Computed values

Formula	Functional	Frohlich binding (hole) [meV]	Frohlich binding (electron) [meV]
chalcopyrite AgGaS$_{2}$	r2SCAN meta-GGA	33	15